Simulation summary

Formula; Symmetry; Method; Result
lanthanum zinc silicide La3Zn2Si4; C2/m; DFT (r2SCAN); "stiffness coefficient c11 168 GPa; stiffness coefficient c12 46.0 GPa; stiffness coefficient c13 35.4 GPa; stiffness coefficient c22 178 GPa; stiffness coefficient c23 46.0 GPa; stiffness coefficient c33 184 GPa"
BaAg2SiS4; I222; DFT (r2SCAN); "stiffness coefficient c11 106 GPa; stiffness coefficient c12 45.6 GPa; stiffness coefficient c13 38.0 GPa; stiffness coefficient c22 47.7 GPa; stiffness coefficient c23 29.9 GPa; stiffness coefficient c33 59.1 GPa"
strontium phosphide Sr5P4; Cmce; r²SCAN+rVV10; "stiffness coefficient c11 97.1 GPa; stiffness coefficient c12 20.5 GPa; stiffness coefficient c13 22.1 GPa; stiffness coefficient c22 98.6 GPa; stiffness coefficient c23 24.7 GPa; stiffness coefficient c33 95.5 GPa"
intermetallic YCo2Al5; Immm; DFT (r2SCAN); "stiffness coefficient c11 164 GPa; stiffness coefficient c12 75.4 GPa; stiffness coefficient c13 67.3 GPa; stiffness coefficient c22 193 GPa; stiffness coefficient c23 89.1 GPa; stiffness coefficient c33 150 GPa"
C11H7ClN4O; P-1; r²SCAN+rVV10; "stiffness coefficient c44 5.8 GPa; stiffness coefficient c55 8.1 GPa; stiffness coefficient c66 10.0 GPa; stiffness coefficient c14 -1.7 GPa; stiffness coefficient c15 -2.5 GPa; stiffness coefficient c16 6.2 GPa"
intermetallic Sc6Pb5; Ibam; DFT (r2SCAN); "stiffness coefficient c11 144 GPa; stiffness coefficient c12 47.9 GPa; stiffness coefficient c13 35.1 GPa; stiffness coefficient c22 131 GPa; stiffness coefficient c23 32.5 GPa; stiffness coefficient c33 114 GPa"
intermetallic La6ZnAl3; P2_1/m; DFT (r2SCAN); "stiffness coefficient c11 69.2 GPa; stiffness coefficient c12 26.9 GPa; stiffness coefficient c13 26.8 GPa; stiffness coefficient c22 60.8 GPa; stiffness coefficient c23 20.9 GPa; stiffness coefficient c33 74.7 GPa"
Hf6GeBi2; P-62m; DFT (r2SCAN); "stiffness coefficient c11 189 GPa; stiffness coefficient c12 99.7 GPa; stiffness coefficient c13 79.3 GPa; stiffness coefficient c33 185 GPa; stiffness coefficient c44 61.5 GPa"
Ag2SiSe3; Cc; r²SCAN+rVV10 and r²SCAN; stiffness coefficient c46 -3.3 GPa
yttrium iron boride Y3FeB7; Cmcm; DFT (r2SCAN); "stiffness coefficient c44 160 GPa; stiffness coefficient c55 163 GPa; stiffness coefficient c66 160 GPa"
La2NiTiO6; P21/c; r²SCAN+U; stiffness coefficient c46 0.6 GPa
lithium iridium oxide Li8IrO6; R-3; DFT (r2SCAN); stiffness coefficient c15 -46.5 GPa
lithium oxalate; P2_1/c; DFT (r2SCAN); "stiffness coefficient c11 17.9 GPa; stiffness coefficient c12 24.1 GPa; stiffness coefficient c13 10.9 GPa; stiffness coefficient c22 94.8 GPa; stiffness coefficient c23 21.9 GPa; stiffness coefficient c33 153 GPa"
manganese titanium oxide MnTiO4; P2_1/c; r²SCAN+U; stiffness coefficient c46 -42.4 GPa
silica; Cc; DFT (r2SCAN); "stiffness coefficient c44 27.2 GPa; stiffness coefficient c55 34.2 GPa; stiffness coefficient c66 15.7 GPa; stiffness coefficient c15 -1.5 GPa; stiffness coefficient c25 -22.6 GPa; stiffness coefficient c35 -2.9 GPa"
vanadium manganese silicide V2Mn3Si; Cmmm; DFT (r2SCAN); "stiffness coefficient c44 118 GPa; stiffness coefficient c55 114 GPa; stiffness coefficient c66 63.5 GPa"